1. tetragonal calcium carbide Ca2C (space group P4_2/mnm, No. 136): r2SCAN total magnetic moment 0.00 μB/formula unit
2. orthorhombic europium selenide EuSe2 (space group Immm, No. 71): PBEsol+SOC (remark: another spin order may be lower) total magnetic moment 5.98 μB/formula unit
3. tetragonal gadolinium tungsten oxide Gd2WO6 (space group I-42m, No. 121): HSE06 (remark: another spin order may be lower) total magnetic moment 14.00 μB/formula unit
4. rhombohedral radium cobalt oxide Ra3CoO4 (space group R-3c, No. 167): r2SCAN total magnetic moment 3.00 μB/formula unit
5. MoMnFeZn (space group F-43m): PBEsol (remark: another spin order may be lower) total magnetic moment 0.89 μB/formula unit
6. cubic KSrIrTaO6 (space group F-43m, No. 216): r2SCAN total magnetic moment 1.0 μB/formula unit
7. orthorhombic intermetallic RhCo6Pd (space group Amm2, No. 38): BEEF-vdW (remark: another spin order may be lower) total magnetic moment 11.19 μB/formula unit
8. hexagonal intermetallic Y10Mg3Ni (space group P6_3/mmc, No. 194): r2SCAN total magnetic moment 0.00 μB/formula unit
9. triclinic zirconium molybdenum sulfide ZrMo6S8 (space group P1, No. 1): r2SCAN total magnetic moment 0.00 μB/formula unit
10. monoclinic bismuth cobalt iridium selenide Bi2CoIrSe2 (space group P2_1, No. 4): r2SCAN+rVV10 (remark: the magnetic order is undecided) total magnetic moment 0.11 μB/formula unit
11. monoclinic tantalum vanadium oxide Ta2VO7 (space group Cc, No. 9): r2SCAN+U+rVV10 (remark: the magnetic order is undecided) total magnetic moment 1.0 μB/formula unit
12. monoclinic KPaOF4 (space group C2/m, No. 12): r2SCAN+rVV10 total magnetic moment 0.00 μB/formula unit
13. hexagonal intermetallic IrGa3 (space group P6_3/mmc, No. 194): r2SCAN total magnetic moment 0.00 μB/formula unit
14. orthorhombic copper chromium oxide CuCrO2 (space group Cmcm, No. 63): optB86b-vdW+U+SOC total magnetic moment 0.00 μB/formula unit
15. CuNiPtO4 (space group Imma): r2SCAN+U total magnetic moment 0.00 μB/formula unit
16. CaCr2O4 (space group Pnma): r2SCAN+U total magnetic moment 0.00 μB/formula unit